cubic germanium (110) with a cubic aluminum phosphide (110) overlayer, fit 3 was studied in r2SCAN+rVV10, where its separation work equals 1.70 J m-2, its minimum distance across the interface equals 2.39 angstrom and its potential step due to the interface dipole equals 0.06 eV. orthorhombic lanthanum ferrite (110) with an orthorhombic magnesium niobate (100) overlayer was studied in r2SCAN+rVV10, where its separation work equals 1.97 J m-2, its minimum interfacial distance equals 1.96 angstrom and its interfacial dipole shift equals -1.16 eV. Within r2SCAN+rVV10, cubic lead telluride (100) with a cubic molybdenum (100) overlayer (remark: this method failed a lab check: work of separation) is found to have a separation work of 2.83 J m-2. tetragonal BaNb₄O₆ (001) with a cubic iron (110) overlayer, fit 2 was studied in r2SCAN+rVV10, where its separation work equals 2.09 J m-2, its minimum interfacial distance equals 2.08 angstrom and its contact potential difference Φ(Fe) − Φ(BaNb₄O₆) equals 1.83 eV. Within r2SCAN+rVV10, tetragonal zirconium silicon selenide (001) with a cubic lanthanum tristannide (100) overlayer, fit 2 is found to have a separation work of 0.913 J m-2, a minimum interfacial distance of 2.87 angstrom and a contact potential difference Φ(LaSn₃) − Φ(ZrSiSe) of -1.46 eV. tetragonal cadmium tin arsenide (110) with a cubic ScNi₂ (110) overlayer was studied in r2SCAN+rVV10 (remark: this method failed a lab check: work of separation), where its separation work equals 2.62 J m-2. Within r2SCAN+rVV10, P42/mnm Ti2N(110) on P-421m BaS3(100) (remark: this method failed a lab check: work of separation) is found to have a separation work of 5.12 J m-2. Within r2SCAN+rVV10, hexagonal palladium monotelluride (101̄0) with a tetragonal TiAlN₂ (001) [rock salt (100)] overlayer is found to have a separation work of 1.70 J m-2, a minimum interfacial distance of 2.45 angstrom and a contact potential difference Φ(TiAlN₂) − Φ(PdTe) of -3.37 eV. Within r2SCAN+rVV10, cubic strontium telluride (100) with a cubic Ca₃SnO (110) overlayer, fit 2 is found to have a separation work of 0.565 J m-2, a minimum interfacial distance of 3.01 angstrom and an interfacial dipole shift of -0.221 eV. Within r2SCAN+rVV10, orthorhombic AgCu₂PS₄ (010) with a cubic ErMg (100) overlayer (remark: this method failed a lab check: work of separation) is found to have a separation work of 4.03 J m-2. hexagonal magnesium (0001) with a tetragonal Hf₃Ge (110) overlayer was studied in r2SCAN+rVV10, where its separation work equals 2.37 J m-2, its minimum interfacial distance equals 2.97 angstrom and its contact potential difference Φ(Hf₃Ge) − Φ(Mg) equals 0.02 eV. Within r2SCAN+rVV10, trigonal BaMg₂P₂ (0001) with a cubic SiGe (110) overlayer is found to have a separation work of 0.975 J m-2, a minimum interfacial distance of 2.36 angstrom and an interfacial dipole shift of 1.97 eV. hexagonal hafnium (0001) with a cubic ZrW₂ (111) overlayer was studied in r2SCAN+rVV10, where its separation work equals 6.28 J m-2, its minimum interfacial distance equals 2.87 angstrom and its contact potential difference Φ(ZrW₂) − Φ(Hf) equals 0.317 eV. orthorhombic Ba₂PdF₆ (100) with a tin selenide (010) [Cmcm] overlayer was studied in r2SCAN+rVV10, where its separation work equals 0.414 J m-2, its minimum interfacial distance equals 2.40 angstrom and its interfacial dipole shift equals -0.0764 eV. the CrB-structured vanadium monoboride (101)/CuZn (110) interface was studied in r2SCAN+rVV10, where its ideal work of separation (W_sep) equals 3.12 J m-2, its min(W_sep, 2γ_metal) equals 3.12 J m-2, its wetting angle θ equals 21 ° and its interlayer distance at the interface equals 1.70 angstrom. Fm-3m Au(111) on P63/m Si3N4(10-10) was studied in r2SCAN+rVV10 (remark: this method failed a lab check: work of separation), where its separation work equals 1.66 J m-2. the Pb-terminated tetragonal perovskite-structured lead titanate (100)/iron (110) interface was studied in r2SCAN+rVV10 (remark: this method failed a lab check: a work of adhesion's change between two substrates), where its ideal work of separation (W_sep) equals 1.19 J m-2, its min(W_sep, 2γ_metal) equals 1.19 J m-2 and its wetting angle θ equals 125 °. Within r2SCAN+rVV10, the TaN-terminated ε-Fe2N-structured ditantalum nitride (112̄1)/copper (111) interface is found to have an ideal work of separation (W_sep) of 3.40 J m-2, a min(W_sep, 2γ_metal) of 3.40 J m-2, a wetting angle θ of 33.4 ° and an interlayer distance at the interface of 2.17 angstrom. cubic NbIr₃ (100) with a tetragonal Zr₅Te₄ (110) overlayer was studied in r2SCAN+rVV10, where its separation work equals 2.69 J m-2, its minimum interfacial distance equals 2.56 angstrom and its contact potential difference Φ(Zr₅Te₄) − Φ(NbIr₃) equals -1.37 eV. cubic cuprous oxide (111) with an orthorhombic SrSn (010) overlayer was studied in r2SCAN+rVV10 (remark: this method failed a lab check: work of separation), where its separation work equals 1.52 J m-2. cubic thorium (110) with a cubic nickel monoaluminide (110) overlayer was studied in r2SCAN+rVV10, where its separation work equals 2.34 J m-2, its minimum interfacial distance equals 2.60 angstrom and its contact potential difference Φ(NiAl) − Φ(Th) equals 1.76 eV. Within r2SCAN+rVV10, monoclinic niobium diantimonide (201̄) with a cubic aluminum (111) overlayer is found to have a separation work of 1.36 J m-2, a minimum interfacial distance of 2.70 angstrom and a contact potential difference Φ(Al) − Φ(NbSb₂) of -0.798 eV. Within r2SCAN+rVV10, I4/m Nb5Se4(110) on Fm-3m HfN(100) is found to have a separation work of 1.70 J m-2, a minimum interfacial distance of 2.38 angstrom and a contact potential difference Φ(Nb₅Se₄) − Φ(HfN) of 1.69 eV. Within r2SCAN+rVV10, I4/mmm In(110) on Cmcm ScGe2(010) is found to have a separation work of 1.72 J m-2, a minimum interfacial distance of 2.71 angstrom and a contact potential difference Φ(In) − Φ(ScGe₂) of -1.06 eV. Pm-3m AuZn(111) on Fd-3m LiZn(111) was studied in r2SCAN+rVV10, where its separation work equals 2.72 J m-2, its minimum interfacial distance equals 2.58 angstrom and its contact potential difference Φ(AuZn) − Φ(LiZn) equals 1.68 eV. Within r2SCAN+rVV10, the zirconia (100) (polar orthorhombic hafnia type)/gold (111) interface (remark: this method failed a lab check: a work of adhesion's change between two substrates) is found to have an ideal work of separation (W_sep) of 0.640 J m-2, a min(W_sep, 2γ_metal) of 0.635 J m-2 and a wetting angle θ of 119 °. Pmn21 Cu2ZnSiS4(110) on Fm-3m KCl(100) was studied in r2SCAN+rVV10, where its separation work equals 0.266 J m-2, its minimum interfacial distance equals 2.40 angstrom and its interfacial dipole shift equals 1.27 eV. Within r2SCAN+rVV10, Pm-3n Nb3Te(111) on C2/c MgGeO3(11-1) (remark: this method failed a lab check: work of separation) is found to have a separation work of 2.99 J m-2. hexagonal tungsten diselenide (0001) with a tetragonal Ba₂TiSi₂O₈ (100) overlayer was studied in r2SCAN+rVV10, where its separation work equals 0.273 J m-2, its minimum interfacial distance equals 2.96 angstrom and its interfacial dipole shift equals -0.356 eV. Within r2SCAN+rVV10, R-3m PtCoO2(01-12) on I4/mmm Y2BiO2(001), fit 2 is found to have a separation work of 2.98 J m-2, a minimum interfacial distance of 2.34 angstrom and a contact potential difference Φ(PtCoO₂) − Φ(Y₂BiO₂) of 0.980 eV. C2/m Ga2O3(100) on Immm Na2PtO2(001) was studied in r2SCAN+rVV10, where its separation work equals 1.14 J m-2, its minimum interfacial distance equals 1.96 angstrom and its interfacial dipole shift equals 1.71 eV. Within r2SCAN+rVV10, I4/mmm TiAl3(112) on R-3 BaSnF6(10-10) (remark: this method failed a lab check: work of separation) is found to have a separation work of 1.31 J m-2.